Calculated properties

When Y2MgSnN (space group P4/mmm, #123) is calculated with DFT-r2SCAN, the states at Fermi level with spin-orbit coupling is 0.38 per eV per atom.
We ran r2SCAN+rVV10 on C14H22Cd2N6O12 (space group P-1, #2) and found that its exfoliation energy without relaxing the layer is 58.2 meV/Å², its layer spacing in the crystal is 5.87 Å and its shortest contact between layers is 1.72 Å.
When Ba2CuUO6 (space group I4/m, #87) is calculated with r2SCAN+U, the energy above hull is 16 meV/atom, the density is 7.50 g/cm³ and the formation energy with spin-orbit coupling is -2.947 eV/atom.
We ran Boltzmann equation in r2SCAN on CrP2O7 (space group P2_1, #4) (remark: without scattering by spins) and found that its ratio of the best direction's lattice thermal conductivity to the worst's at 300 K by the Boltzmann equation in r2SCAN is 1.88, its lattice thermal conductivity in its worst direction at 300 K by the Boltzmann equation in r2SCAN is 3.22 W/(m K) and its mean lattice thermal conductivity in r2SCAN at 300 K is 4.2 W/(m K).
We ran DFT-HSE06 on MgYZn4 (space group P6/mmm, #191) (remark: doubtful: it relaxed to a cell whose proportions differ from the given one's by over 8%) and found that its density of states within about 0.4 eV of the Fermi level is 0.363 states/eV per atom.
When Cs2PbCl6 (cesium hexachloroplumbate(IV)) (space group Fm-3m, #225) is calculated with r2SCAN+SOC, the undoped Seebeck coefficient (900 K) is -689 μV/K.
When a substitutional lead impurity at the indium site in zinc blende indium(III) arsenide (space group F-43m, #216) is calculated with r2SCAN+rVV10 with HSE06 band edges, the transition level above valence band (+1/0) is 0.42 eV and the transition level below conduction band (+1/0) is 0.00 eV.
When TeO2 (tellurium dioxide) (space group Fdd2, #43) is calculated with DFT-r2SCAN, the electron Frohlich coupling is 1.98, the electron polaron binding is 130 meV, the electron polaron mass is 1.0 m_e and the mean longitudinal polar phonon is 64 meV.
When Tl3MoBr7 (space group Cm, #8) is calculated with r2SCAN+U+rVV10, the mean Bader basin volume (Tl) is 30.2 Å³, the mean Bader basin volume (Mo) is 15.1 Å³ and the mean Bader basin volume (Br) is 34.2 Å³.
When Mg3PtIn (space group Pmmn, #59) is calculated with DFT-r2SCAN, the interband ε2 (0.5 eV) is 42, the interband ε2 (0.75 eV) is 36, the interband ε2 (1 eV) is 32, the interband ε2 (1.25 eV) is 34, the interband ε2 (1.5 eV) is 23 and the interband ε2 (2 eV) is 14.
When MgCd3O4 (space group Cmmm) is calculated with r2SCAN+SOC (remark: The undoped crystal's own electrons and holes change the coefficient by 10 μV/K or more up to 10¹⁸ per cm³ at 600 K and up to 10¹⁹ at 900 K, and the second set's often at heavier doping and lower temperature too. Those values, of which some even have their sign reversed, hang on the gap, and on giving electrons and holes the same relaxation time. r2SCAN usually makes a gap too narrow. HSE06 gives these bands a gap of 1.33 eV), the undoped Seebeck coefficient (300 K) is -498 μV/K, the undoped Seebeck coefficient (600 K) is -207 μV/K and the undoped Seebeck coefficient (900 K) is -120 μV/K.
When a neutral lanthanum vacancy defect in LaBiO4 (space group P2_1/c, #14) (La-rich) is calculated with DFT-r2SCAN, the unrelaxed formation energy is 16.39 eV and the change of net moment is 1 μB.